First-principles data

Task: estimate the r²SCAN with HSE06 band edges result for a Ti2In5 contact on InP (001) (remark: this method failed its lab check).
Answer: n-type SBH 0.21 eV and p-type SBH 1.13 eV

Task: estimate the r2SCAN meta-GGA result for a (111)-oriented Zr2Ti3Ge4 surface in Pnma.
Answer: γ_surf 2.00 J/m^2

Task: estimate the GGA-PBEsol result for a (0001)-oriented Ba3CrN3 surface in P6_3/m (13.5 Å film).
Answer: vacuum work function 2.22 eV

Q: What does r2SCAN meta-GGA give for a (100)-oriented aluminum orthoarsenate surface in P2_1 (13.3 Å film) (remark: doubtful: a missing or small moment may come from starting with too little spin, or none)?
A: The vacuum work function is 7.57 eV.